When Cs3CuCd2F9 (space group C2/m) is calculated with r2SCAN+U, the electrons per atom (filled shells, Cs 5p) is 6.0, the band centre from the valence band top (filled shells, Cs 5p) is -5.30 eV, the electrons per atom (filled shells, Cu 3d) is 9.1, the band centre from the valence band top (filled shells, Cu 3d) is -2.86 eV, the electrons per atom (filled shells, Cd 4d) is 9.9 and the band centre from the valence band top (filled shells, Cd 4d) is -5.81 eV.
When CsSrZnCl5 (space group C2/c) is calculated with r2SCAN+rVV10, the electrons per atom (filled shells, Cs 5p) is 6.0, the band centre from the valence band top (filled shells, Cs 5p) is -5.56 eV, the electrons per atom (filled shells, Zn 3d) is 10, the band centre from the valence band top (filled shells, Zn 3d) is -4.53 eV, the electrons per atom (filled shells, Cl 3p) is 5.8 and the band centre from the valence band top (filled shells, Cl 3p) is -0.84 eV.
When Ti2Ni3CuAl2 (space group P3m1) is calculated with r²SCAN, the electrons per atom (filled shells, Ti 3d) is 2.9, the band centre from the Fermi level (filled shells, Ti 3d) is -1.99 eV, the electrons per atom (filled shells, Ni 3d) is 8.8, the band centre from the Fermi level (filled shells, Ni 3d) is -2.28 eV, the electrons per atom (filled shells, Cu 3d) is 9.6 and the band centre from the Fermi level (filled shells, Cu 3d) is -3.72 eV.
We ran r²SCAN on scheelite-type CaZnF4 and found that its electrons per atom (filled shells, Zn 3d) is 9.9, its band centre from the valence band top (filled shells, Zn 3d) is -2.38 eV, its electrons per atom (filled shells, F 2p) is 5.8 and its band centre from the valence band top (filled shells, F 2p) is -1.77 eV.